DFT results

Q: What does DFT (r2SCAN) give for ZnGa2S4 (zinc thiogallate) (P-42m, no. 111) (at 600 K)?
A: The upper cut-off frequency enclosing 50% of the integrated spectral thermal conductivity κ(ω) is 55 cm^-1 and the upper cut-off frequency enclosing 90% of the integrated spectral thermal conductivity κ(ω) is 108 cm^-1.

Q: What does r²SCAN+rVV10 give for Sc2Te3 (C2/m) (at 600 K)?
A: The upper cut-off frequency enclosing 50% of the integrated spectral thermal conductivity κ(ω) is 38 cm^-1 and the upper cut-off frequency enclosing 90% of the integrated spectral thermal conductivity κ(ω) is 102 cm^-1.

Q: What does DFT (r2SCAN) give for Cu2InGaS4 (I-42m, no. 121) (at 300 K)?
A: The upper cut-off frequency enclosing 50% of the integrated spectral thermal conductivity κ(ω) is 39 cm^-1 and the upper cut-off frequency enclosing 90% of the integrated spectral thermal conductivity κ(ω) is 69 cm^-1.

Task: estimate the DFT (r2SCAN) result for Nb3B2 (P4/mbm) (at 300 K).
Answer: upper cut-off frequency enclosing 50% of the integrated spectral thermal conductivity κ(ω) 168 cm^-1 and upper cut-off frequency enclosing 90% of the integrated spectral thermal conductivity κ(ω) 210 cm^-1

Task: estimate the r²SCAN+rVV10 result for AgMg2InTe4 (I-42m) (at 300 K).
Answer: upper cut-off frequency enclosing 50% of the integrated spectral thermal conductivity κ(ω) 23 cm^-1 and upper cut-off frequency enclosing 90% of the integrated spectral thermal conductivity κ(ω) 63 cm^-1

Task: estimate the r²SCAN+U result for Sr2CoO2Cl2 (I4/mmm, no. 139) (at 300 K).
Answer: upper cut-off frequency enclosing 50% of the integrated spectral thermal conductivity κ(ω) 76 cm^-1 and upper cut-off frequency enclosing 90% of the integrated spectral thermal conductivity κ(ω) 244 cm^-1

Q: What does DFT (r2SCAN) give for Y3InS6 (Pnnm) (at 600 K)?
A: The upper cut-off frequency enclosing 50% of the integrated spectral thermal conductivity κ(ω) is 58 cm^-1 and the upper cut-off frequency enclosing 90% of the integrated spectral thermal conductivity κ(ω) is 163 cm^-1.

Task: estimate the r²SCAN+U result for MgMn2O4 (magnesium manganite) (I4_1/amd, no. 141) (at 300 K).
Answer: upper cut-off frequency enclosing 50% of the integrated spectral thermal conductivity κ(ω) 83 cm^-1 and upper cut-off frequency enclosing 90% of the integrated spectral thermal conductivity κ(ω) 232 cm^-1

Q: What does r²SCAN+rVV10 give for Ba2SrCaS4 (P2/m, no. 10) (at 600 K)?
A: The upper cut-off frequency enclosing 50% of the integrated spectral thermal conductivity κ(ω) is 40 cm^-1 and the upper cut-off frequency enclosing 90% of the integrated spectral thermal conductivity κ(ω) is 104 cm^-1.

Q: What does r²SCAN+U give for Sr6BiFe(BO3)6 (R-3, no. 148) (at 300 K)?
A: The upper cut-off frequency enclosing 50% of the integrated spectral thermal conductivity κ(ω) is 48 cm^-1 and the upper cut-off frequency enclosing 90% of the integrated spectral thermal conductivity κ(ω) is 176 cm^-1.

Q: What does r²SCAN+rVV10 give for GeSiS3 (P2_1/c, no. 14) (at 300 K)?
A: The upper cut-off frequency enclosing 50% of the integrated spectral thermal conductivity κ(ω) is 35 cm^-1 and the upper cut-off frequency enclosing 90% of the integrated spectral thermal conductivity κ(ω) is 195 cm^-1.

Task: estimate the DFT (r2SCAN) result for Cu2HgGeSe2S2 (C2) (at 300 K).
Answer: upper cut-off frequency enclosing 50% of the integrated spectral thermal conductivity κ(ω) 23 cm^-1 and upper cut-off frequency enclosing 90% of the integrated spectral thermal conductivity κ(ω) 78 cm^-1